HSEsol run on orthorhombic WO3 (Pbcn), -2% biaxial strain in the (001) plane finished: computed band gap = 2.7 eV [observed: unstrained WO3 (P21/c): band gap 2.6 eV (bulk)]